Formula; Space group; Case; Functional; Remark; Result
orthorhombic Tm2NiSn6; Cmmm, #65; (010) surface plane, Tm termination above Sn; r²SCAN; -; work function 2.88 eV
cubic Zr4PN3; Pm-3m, #221; -; GGA-PBEsol; -; "density 6.759 g/cm³; mean distance to the nearest neighbour 2.378 Å; lattice constant a 4.756 Å; mean distance from P to its 6 nearest neighbours 2.378 Å; mean distance from N to its 6 nearest neighbours 2.378 Å"
orthorhombic K3WOS3Cl; Pca21, #29; -; r2SCAN+rVV10; -; "elastic constant (C44) 11.6 GPa; elastic constant (C55) 12.0 GPa; elastic constant (C66) 12.6 GPa"
triclinic Zn2PbSiSbP3; P1, #1; -; PET-MAD-S 1.6 (machine-learned potential); -; lowest optical phonon at the zone centre (negative if imaginary) 66.94 cm⁻¹
rhombohedral LaYBiAs; R3m, #160; -; HSE06; -; theoretical band gap 0.00 eV
monoclinic Ni2Co3Cu3Al2; Pm, #6; -; MACE-MPA-0 (machine-learned potential); without LO-TO splitting; top optical phonon 458 cm-1
MgBe2As2; P-3m1; electrons; r2SCAN + spin-orbit coupling; The undoped crystal's own electrons and holes change the coefficient by 10 μV/K or more up to 10¹⁸ per cm³ at 900 K, and the second set's often at heavier doping and lower temperature too. Those values hang on the gap, and on giving electrons and holes the same relaxation time. r2SCAN usually makes a gap too narrow. HSE06 gives these bands a gap of 0.84 eV; "highest power factor over relaxation time (with a coefficient of at least 100 microvolt per K, 600 K) 14 ×10¹⁰ W/(m K² s); highest power factor over relaxation time (with a coefficient of at least 100 microvolt per K, 900 K) 27 ×10¹⁰ W/(m K² s)"
monoclinic TiMn3RuP4; P21/m, #11; -; r2SCAN+rVV10; -; volume 12.4 Å³/atom